the Mn1 Ta1 (110) surface (Pm-3m) (12.8 Å film) was studied in PBEsol, where its density of electronic states g(E) within roughly 0.2 eV on either side of the Fermi level equals 0.850 states/eV per atom.

Within TM, Ga1 Ge1 Pt6 (I-42m) (+1.6% biaxial strain in the (001) plane) is found to have a density of electronic states g(E) within roughly 0.2 eV on either side of the Fermi level of 0.534 states/eV per atom.

As2 Ga3 In2 Sb3 (R3m) (on the lattice of In2Ga3P2Sb3) was studied in r2SCAN, where its density of electronic states g(E) within roughly 0.2 eV on either side of the Fermi level equals 0.029 states/eV per atom.

Within HISS, a (11-20) film of Ni2Ga2Al (about 8 Å thick (on the ordered crystal's own axes)) is found to have a density of electronic states g(E) within roughly 0.2 eV on either side of the Fermi level of 0.311 states/eV per atom.

Within SCC-DFTB (tight binding), Ag (+2% uniaxial strain along [110], other dimensions held) is found to have a density of electronic states g(E) within roughly 0.2 eV on either side of the Fermi level of 0.343 states/eV per atom, an average v<sub>F</sub> of 11.58 10⁵ m/s, an E<sub>strain</sub> of 3.257 meV/atom and a uniaxial stress (tension positive) of 2.680 GPa.

Within mBEEF, L12 TaCo<sub>3</sub> (Pm-3m) (+0.8% biaxial strain in the (111) plane) is found to have a density of electronic states g(E) within roughly 0.2 eV on either side of the Fermi level of 0.629 states/eV per atom, an average v<sub>F</sub> of 3.091 10⁵ m/s, an E<sub>strain</sub> of 2.280 meV/atom and an avg. in-plane stress (+ = tension) of 4.511 GPa.

Ga1 Ni1 Y2 (P4/mmm) was studied in LDA (VWN)+SOC, where its density of electronic states g(E) within roughly 0.2 eV on either side of the Fermi level equals 0.581 states/eV per atom.

Within TM, Ag1 Ni2 Sn1 (Ama2) (at 6 GPa) is found to have a density of electronic states g(E) within roughly 0.2 eV on either side of the Fermi level of 0.609 states/eV per atom.